First-principles data

- SnAuU (P63mc): r2SCAN density 12.45 g/cm³, energy above competing phases -78 meV/atom, cohesive energy 4.53 eV/atom, states at Fermi level 0.20 per eV per atom
- ilmenite-type ZnTiO3 (R-3): r2SCAN+rVV10 shear modulus 66 GPa, Young's modulus 179 GPa
- PdHg2Sb2F18 (P-3): r2SCAN+rVV10 volume 13.7 Å³/atom
- Al5NP4 (I-4): M05-2X theoretical widest gap near the Fermi level 4.334 eV, theoretical gap between filled and empty levels 4.334 eV
- Cu2ScLuO2Se2 (P4mm), -4.5% uniaxial deformation along [110], cell otherwise fixed: r2SCAN onset of strong absorption (10 per μm) 2.555 eV, reflectance at 589 nm 28.55 %, refractive index at 589 nm 3.293, extinction coefficient at 589 nm 0.087, refractive index at 193 nm 2.722, extinction coefficient at 193 nm 1.893
- RuVNbTa (P4mm): r2SCAN wavelength (dip in reflectance) 520 nm, reflectance (dip in reflectance) 52 %
- α-In2CdSe4: HSE06 volume 29.5 Å³/atom
- Al4Ag2La3 (C2/m): r2SCAN reflectance (450 nm) 56 %, reflectance (550 nm) 56 %, reflectance (633 nm) 58 %, reflectance (650 nm) 58 %
- InGeO3 (P-31m): r2SCAN (remark: without LO-TO splitting) highest zone-center phonon frequency 772 cm-1
- Pt2TiS2Se4 (P3m1), -1% biaxial strain parallel to (0001): HSE06+D3(BJ) density of states within about 0.2 eV of the Fermi level 0.141 states/eV per atom, energy relative to the unstrained cell 2.335 meV/atom, mean in-plane stress, positive in tension -1.971 GPa
- Ni2PdRuSi2 (P4mm): rMS-RPBEl density of states within about 0.2 eV of the Fermi level 0.529 states/eV per atom
- ScRbS2 (R-3m), calculated at 300 K: r2SCAN lattice thermal conductivity 4.6 W/(m K), isotopically pure lattice thermal conductivity 4.6 W/(m K), lattice thermal conductivity in 100 nm grains 3.2 W/(m K), lattice thermal diffusivity 2.9 mm²/s, isochoric heat capacity 1.58 MJ/(m³ K), heat capacity weighted anharmonic linewidth percent of frequency 2.0
- BaPt2Zn5 (Immm): r2SCAN volume 20.9 Å³/atom
- Mg6La5Sr (Immm): r2SCAN mean Bader basin volume (Sr) 23.6 Å³, mean Bader basin volume (La) 33.8 Å³, mean Bader basin volume (Mg) 32.5 Å³
- VMnS3 (P21/m): r2SCAN log moment slope with log volume 0.41, hydrostatic bulk modulus 62.5 GPa
- trigonal SnS2(0001) covered by orthorhombic WTe2(001): r2SCAN+rVV10 shortest distance across 3.71 Å, interface dipole -0.634 eV